Computed values

La₆RuAu₂O (P2₁/c)
functional: r2SCAN
ruthenium electric field gradient (Vzz): -1.64 ×10²¹ V/m²
ηQ(Ru): 0.73
magnitude of CQ(Ru): 18.2 MHz
highest Ru NQR frequency: 5.03 MHz
oxygen electric field gradient (Vzz): 0.75 ×10²¹ V/m²
ηQ(O): 0.09

HfTeSe (P2₁/m)
functional: r²SCAN+rVV10
interband absorption edge: 0.98 eV
solar absorptance at zero transmittance: 59 %
luminous transmittance T_lum for a 10 nm thin film: 35 %
bandwidth of hyperbolic dispersion: 0.00 eV
average interband contribution to Im(ε) in the 800–2500 nm range: 3.3

C₁₀H₂₄Cl₄CuN₄S₂ (P1̄)
functional: HSE06
calculated direct band gap: 3.06 eV

RhAl5 (I4/mcm)
functional: r2SCAN
interband ε2 at 0.5 eV: 31
interband ε2 at 0.75 eV: 32
interband ε2 at 1 eV: 36
interband ε2 at 1.25 eV: 33
interband ε2 at 1.5 eV: 30
interband ε2 at 2 eV: 29

RbCaScCl₆ (P3̄1c)
functional: r²SCAN+rVV10
G: 6.5 GPa
E: 17.1 GPa
lateral contraction ratio ν: 0.33
mass density: 2.28 g/cm³
bulk modulus of elasticity: 12.9 GPa
universal elastic anisotropy index: 3.1

La₂Ir₃CuP₄ (C222), Mn dopant on an Ir site (4-fold site), on 1 of 9 sublattice sites
functional: PBEsol
remark: doubtful: it relaxed to a cell whose proportions differ from the given one's by over 8%
DOS within ~0.4 eV of EF: 0.407 states/eV per atom
electron spin polarization in an energy window around EF: -8.30 %
total spin magnetic moment of the cell: 3.339 μB
maximum spin magnetic moment on a single atom: 2.999 μB

YPt2CuGa (I-4m2)
functional: r2SCAN
interband ε2 at 3 eV: 11
interband ε2 at 5 eV: 6.3

orthorhombic GeSe(001)/half-Heusler TaRuSb(110) junction
functional: r²SCAN+rVV10
ideal work of separation (W_sep): 1.32 J m-2
shortest distance across the interface: 2.38 Å
interface dipole potential: 0.209 eV

BaAgGaGe2 (I-4m2)
functional: r2SCAN
nearest-neighbour Ge–Ge distance: 2.54 Å
nearest-neighbour Ag–Ge distance: 2.70 Å
nearest-neighbour Ga–Ge distance: 2.70 Å
nearest-neighbour Ba–Ge distance: 3.52 Å

TiIn₂C (P3m1)
functional: r2SCAN
mass density: 6.57 g/cm³
signed distance to the hull of all other phases (positive above): 345 meV per atom
cohesive energy Ec: 4.42 eV atom⁻¹
DOS at EF: 0.19 per eV per atom

Ca₄RuO₆ (R3̄c)
functional: r2SCAN
B/G: 2.00
vl: 6.83 km s⁻¹
speed of sound (transverse waves): 3.74 km s⁻¹
Debye-averaged speed of sound: 4.17 km s⁻¹
TD: 532 K
amorphous limit of the lattice thermal conductivity: 1.5 W/m·K

SmNpN₂Te (P2₁/m)
functional: r2SCAN
remark: 4f levels left out
hull distance: 0.0 meV per atom
mass density: 8.49 g/cm³
net magnetic moment excluding 4f moments: 2 μB per formula unit